DFT results

According to DFT-r2SCAN, Cu4AuZn4 (I4/mmm) has a Drude plasma frequency of 8.56 eV, a r.m.s. Fermi speed of 11.5 ×10⁵ m/s and a bulk resistivity × electron mean free path of 8.03 ×10⁻¹⁶ Ω m².

According to DFT-r2SCAN, Ni2ZnAl2 (P-3m1) has a Drude plasma frequency of 6.11 eV, a r.m.s. Fermi speed of 7.10 ×10⁵ m/s, a bulk resistivity × electron mean free path of 9.57 ×10⁻¹⁶ Ω m², a lowest plasma frequency ωp of 5.39 eV, a largest intraband plasma frequency of 6.44 eV and a ρ × λ (best axis) of 8.59 ×10⁻¹⁶ Ω m².

At the DFT-r2SCAN level, BaYPd2In4 (Amm2, no. 38) shows a Drude plasma frequency of 3.20 eV, a r.m.s. Fermi speed of 4.66 ×10⁵ m/s, a bulk resistivity × electron mean free path of 24.1 ×10⁻¹⁶ Ω m², a lowest plasma frequency ωp of 2.95 eV, a largest intraband plasma frequency of 3.43 eV and a ρ × λ (best axis) of 21.8 ×10⁻¹⁶ Ω m².

According to DFT-r2SCAN, Mg4ZnIn3 (P4/mmm, no. 123) has a Drude plasma frequency of 8.80 eV, a r.m.s. Fermi speed of 13.5 ×10⁵ m/s, a bulk resistivity × electron mean free path of 8.93 ×10⁻¹⁶ Ω m², a lowest plasma frequency ωp of 8.18 eV, a largest intraband plasma frequency of 9.10 eV and a ρ × λ (best axis) of 8.54 ×10⁻¹⁶ Ω m².

According to DFT-r2SCAN, Hf2Ta2Pd (I4/mmm, no. 139) has a Drude plasma frequency of 4.85 eV, a r.m.s. Fermi speed of 4.58 ×10⁵ m/s, a bulk resistivity × electron mean free path of 9.83 ×10⁻¹⁶ Ω m², a lowest plasma frequency ωp of 3.64 eV, a largest intraband plasma frequency of 5.35 eV and a ρ × λ (best axis) of 8.17 ×10⁻¹⁶ Ω m².

According to DFT-r2SCAN, CrPt6Ag (P4/mmm, no. 123) has a Drude plasma frequency of 4.38 eV, a r.m.s. Fermi speed of 3.36 ×10⁵ m/s, a bulk resistivity × electron mean free path of 9.47 ×10⁻¹⁶ Ω m², a lowest plasma frequency ωp of 3.85 eV, a largest intraband plasma frequency of 4.62 eV and a ρ × λ (best axis) of 8.54 ×10⁻¹⁶ Ω m².

According to DFT-r2SCAN, Ba3LaIn4 (P4/mmm, no. 123) has a Drude plasma frequency of 2.13 eV, a r.m.s. Fermi speed of 3.86 ×10⁵ m/s, a bulk resistivity × electron mean free path of 45.4 ×10⁻¹⁶ Ω m², a lowest plasma frequency ωp of 1.93 eV, a largest intraband plasma frequency of 2.22 eV and a ρ × λ (best axis) of 40.2 ×10⁻¹⁶ Ω m².

At the DFT-r2SCAN level, Sr2PdSn3 (Cm) shows a Drude plasma frequency of 2.65 eV, a r.m.s. Fermi speed of 5.30 ×10⁵ m/s, a bulk resistivity × electron mean free path of 38.9 ×10⁻¹⁶ Ω m², a lowest plasma frequency ωp of 2.14 eV, a largest intraband plasma frequency of 3.11 eV and a ρ × λ (best axis) of 28.5 ×10⁻¹⁶ Ω m².

At the DFT-r2SCAN level, Ta3V3B4 (Amm2, no. 38) shows a Drude plasma frequency of 4.10 eV, a r.m.s. Fermi speed of 4.90 ×10⁵ m/s, a bulk resistivity × electron mean free path of 15.1 ×10⁻¹⁶ Ω m², a lowest plasma frequency ωp of 3.84 eV, a largest intraband plasma frequency of 4.55 eV and a ρ × λ (best axis) of 12.6 ×10⁻¹⁶ Ω m².

At the DFT-r2SCAN level, VFe14Si (Cmmm, no. 65) shows a Drude plasma frequency of 3.66 eV, a r.m.s. Fermi speed of 3.32 ×10⁵ m/s, a bulk resistivity × electron mean free path of 14.6 ×10⁻¹⁶ Ω m², a lowest plasma frequency ωp of 3.48 eV, a largest intraband plasma frequency of 3.80 eV and a ρ × λ (best axis) of 14.1 ×10⁻¹⁶ Ω m².

At the DFT-r2SCAN level, Ta7Mn6 (R-3m, no. 166) shows a Drude plasma frequency of 1.71 eV, a r.m.s. Fermi speed of 1.43 ×10⁵ m/s, a bulk resistivity × electron mean free path of 26.8 ×10⁻¹⁶ Ω m², a lowest plasma frequency ωp of 1.67 eV, a largest intraband plasma frequency of 1.78 eV and a ρ × λ (best axis) of 25.8 ×10⁻¹⁶ Ω m².

At the DFT-r2SCAN level, SrYNi2In4 (Amm2, no. 38) shows a Drude plasma frequency of 3.73 eV, a r.m.s. Fermi speed of 4.87 ×10⁵ m/s, a bulk resistivity × electron mean free path of 18.4 ×10⁻¹⁶ Ω m², a lowest plasma frequency ωp of 3.46 eV, a largest intraband plasma frequency of 4.19 eV and a ρ × λ (best axis) of 14.7 ×10⁻¹⁶ Ω m².

According to DFT-r2SCAN, ScRh2Al (Fm-3m, no. 225) has a Drude plasma frequency of 2.79 eV, a r.m.s. Fermi speed of 6.24 ×10⁵ m/s and a bulk resistivity × electron mean free path of 40.6 ×10⁻¹⁶ Ω m².

At the DFT-r2SCAN level, Zr2Fe12As7 (Pm, no. 6) shows a Drude plasma frequency of 1.24 eV, a r.m.s. Fermi speed of 1.44 ×10⁵ m/s, a bulk resistivity × electron mean free path of 49.2 ×10⁻¹⁶ Ω m², a lowest plasma frequency ωp of 1.10 eV, a largest intraband plasma frequency of 1.34 eV and a ρ × λ (best axis) of 39.9 ×10⁻¹⁶ Ω m².

According to DFT-r2SCAN, FeCoPt6 (P4/mmm, no. 123) has a Drude plasma frequency of 4.33 eV, a r.m.s. Fermi speed of 3.55 ×10⁵ m/s, a bulk resistivity × electron mean free path of 10.3 ×10⁻¹⁶ Ω m², a lowest plasma frequency ωp of 4.30 eV, a largest intraband plasma frequency of 4.39 eV and a ρ × λ (best axis) of 9.90 ×10⁻¹⁶ Ω m².

At the r²SCAN+rVV10 level, CaLa4Y3Te8 (R-3m, no. 166) shows a Drude plasma frequency of 4.10 eV, a r.m.s. Fermi speed of 6.04 ×10⁵ m/s, a bulk resistivity × electron mean free path of 18.8 ×10⁻¹⁶ Ω m², a lowest plasma frequency ωp of 4.02 eV, a largest intraband plasma frequency of 4.26 eV and a ρ × λ (best axis) of 17.6 ×10⁻¹⁶ Ω m².

At the DFT-r2SCAN level, Ca3Pt8As (R3m, no. 160) shows a Drude plasma frequency of 2.92 eV, a r.m.s. Fermi speed of 3.78 ×10⁵ m/s, a bulk resistivity × electron mean free path of 22.8 ×10⁻¹⁶ Ω m², a lowest plasma frequency ωp of 2.70 eV, a largest intraband plasma frequency of 3.02 eV and a ρ × λ (best axis) of 21.2 ×10⁻¹⁶ Ω m².

At the DFT-r2SCAN level, MnRhPdZn (F-43m, no. 216) shows a Drude plasma frequency of 4.04 eV, a r.m.s. Fermi speed of 5.72 ×10⁵ m/s and a bulk resistivity × electron mean free path of 18.0 ×10⁻¹⁶ Ω m².

According to DFT-r2SCAN, YCoSn2 (Immm, no. 71) has a Drude plasma frequency of 2.52 eV, a r.m.s. Fermi speed of 3.63 ×10⁵ m/s, a bulk resistivity × electron mean free path of 30.0 ×10⁻¹⁶ Ω m², a lowest plasma frequency ωp of 1.28 eV, a largest intraband plasma frequency of 3.87 eV and a ρ × λ (best axis) of 13.3 ×10⁻¹⁶ Ω m².

According to DFT-r2SCAN, Pd6CuSb (C2/m, no. 12) has a Drude plasma frequency of 4.64 eV, a r.m.s. Fermi speed of 5.72 ×10⁵ m/s, a bulk resistivity × electron mean free path of 13.6 ×10⁻¹⁶ Ω m², a lowest plasma frequency ωp of 4.10 eV, a largest intraband plasma frequency of 5.28 eV and a ρ × λ (best axis) of 10.7 ×10⁻¹⁶ Ω m².

According to DFT-r2SCAN, Sr2Pd3 (Cmce, no. 64) has a Drude plasma frequency of 2.95 eV, a r.m.s. Fermi speed of 6.04 ×10⁵ m/s, a bulk resistivity × electron mean free path of 35.2 ×10⁻¹⁶ Ω m², a lowest plasma frequency ωp of 2.59 eV, a largest intraband plasma frequency of 3.31 eV and a ρ × λ (best axis) of 29.1 ×10⁻¹⁶ Ω m².

At the DFT-r2SCAN level, YCuGa2Al (I-4m2, no. 119) shows a Drude plasma frequency of 4.38 eV, a r.m.s. Fermi speed of 8.37 ×10⁵ m/s, a bulk resistivity × electron mean free path of 22.7 ×10⁻¹⁶ Ω m², a lowest plasma frequency ωp of 3.25 eV, a largest intraband plasma frequency of 4.84 eV and a ρ × λ (best axis) of 19.5 ×10⁻¹⁶ Ω m².

According to DFT-r2SCAN, Ca3Ga3Si2 (Cmcm, no. 63) has a Drude plasma frequency of 2.85 eV, a r.m.s. Fermi speed of 4.67 ×10⁵ m/s, a bulk resistivity × electron mean free path of 31.7 ×10⁻¹⁶ Ω m², a lowest plasma frequency ωp of 1.52 eV, a largest intraband plasma frequency of 4.00 eV and a ρ × λ (best axis) of 17.5 ×10⁻¹⁶ Ω m².

According to r²SCAN+rVV10, Nd3TiSb5 (P63/mcm) has a Drude plasma frequency of 3.28 eV, a r.m.s. Fermi speed of 5.45 ×10⁵ m/s, a bulk resistivity × electron mean free path of 30.3 ×10⁻¹⁶ Ω m², a lowest plasma frequency ωp of 2.09 eV, a largest intraband plasma frequency of 4.85 eV and a ρ × λ (best axis) of 16.5 ×10⁻¹⁶ Ω m².